Calculations on Sn3Ge5 (Cm, no. 8) with GFN1-xTB (tight binding) yield a unit-cell volume (16 atoms) of 433.8 Å³.
Calculations on BaAu2O4 (I41/a) with HISS+SOC yield a unit-cell volume (28 atoms) of 422.1 Å³.
Calculations on Li5Cu6P8O28 (P-1, no. 2) with r2SCAN+U yield a unit-cell volume (47 atoms) of 503.8 Å³.
With r2SCAN+rVV10, we obtain for fluorite-type PbO2 a unit-cell volume of 148.9 Å³, a number of formula units Z of 4 and a volume per atom of 12.41 Å³.
With r2SCAN+D3(BJ), we obtain for tetragonal BiOCl a unit-cell volume of 111.5 Å³, a number of formula units Z of 2 and a volume per atom of 18.59 Å³.
With PET-MAD-S 1.6 (machine-learned potential), we obtain for NaBrF (I4/mmm, no. 139) a unit-cell volume of 231.5 Å³ and a number of atoms in the cell of 12.
With LAK, we obtain for rock-salt CaS a unit-cell volume (Z = 4) of 188.5 Å³ and a volume per atom of 23.57 Å³.
Calculations on SnSi2CGe2 (Imm2, no. 44) with SevenNet-l3i5 (machine-learned potential) (remark: doubtful: it relaxed to a cell whose proportions differ from the given one's by over 8%) yield a unit-cell volume of 236.7 Å³ and a number of formula units Z of 2.
With r2SCAN, we obtain for TaYB4 (Pbam, no. 55) a unit-cell volume (24 atoms) of 262.6 Å³.
Calculations on Li2ThGeSe3S (Pm) with PBEsol yield a unit-cell volume of 176.5 Å³ and a number of atoms in the cell of 8.
Calculations on SrZrAs2 (R3m) with r2SCAN+rVV10 yield a unit-cell volume (hexagonal axes) of 300.4 Å³ and a number of formula units Z of 3.
With r2SCAN+rVV10, we obtain for NpTl2NaBr8 (P2/m, no. 10) a unit-cell volume (12 atoms) of 420.7 Å³.
With PET-OMAD-S (machine-learned potential), we obtain for fcc Ir (Fm-3m) a unit-cell volume of 56.14 Å³, a number of atoms in the cell of 4 and a volume per atom of 14.03 Å³.
With SevenNet-0 (machine-learned potential), we obtain for Sr2ZrTiO6 (Pm) a unit-cell volume of 179.6 Å³ and a number of atoms in the cell of 10.
Calculations on GaIr2Li (Fm-3m, no. 225) with r2SCAN yield a unit-cell volume (Z = 4) of 206.2 Å³.
Calculations on GaCa3N3 (P63/m, no. 176) with r2SCAN yield a unit-cell volume (14 atoms) of 224.0 Å³ and a volume per atom of 16.00 Å³.
With r2SCAN, we obtain for Hf2Sc2B7H (R-3m, no. 166) a unit-cell volume (hexagonal axes) of 704.9 Å³ and a number of formula units Z of 6.
Calculations on CrTiB2 (Pmc21, no. 26) with r2SCAN yield a unit-cell volume (8 atoms) of 74.16 Å³ and a volume per atom of 9.270 Å³.
Calculations on Nb2O5 (Pmma) with MACE-MPA-0 (machine-learned potential) yield a unit-cell volume (14 atoms) of 184.1 Å³.
Calculations on Cu3Fe5S8 (Pmc21) with r2SCAN yield a unit-cell volume of 585.0 Å³ and a number of atoms in the cell of 32.
With HSE06, we obtain for BeZnSi2P4 (I-4) a unit-cell volume (16 atoms) of 283.9 Å³.
With PBEsol, we obtain for AuW5 (Cmmm, no. 65) a unit-cell volume of 190.2 Å³, a number of formula units Z of 2 and a volume per atom of 15.85 Å³.
Calculations on Zn6Hf7 (I4/mmm, no. 139) with r2SCAN yield a unit-cell volume (Z = 2) of 469.8 Å³.
Calculations on AlGa2N3 (C2/c, no. 15) with MACE-MPA-0 (machine-learned potential) yield a unit-cell volume of 222.8 Å³, a number of formula units Z of 4 and a volume per atom of 9.281 Å³.